crystal & space group & theory & remark & result \\
\hline
monoclinic La$_2$CeNpN$_4$ & P2/m & r2SCAN & - & calculated band gap in the presence of spin-orbit coupling 0.00 eV \\
cubic InP(110) deposited on tetragonal ZnSnAs$_2$(110) & - & HSE06 & not checked against measurements & band offset VBM(InP) − VBM(ZnSnAs$_2$) -0.50 eV; band offset CBM(InP) − CBM(ZnSnAs$_2$) 0.23 eV \\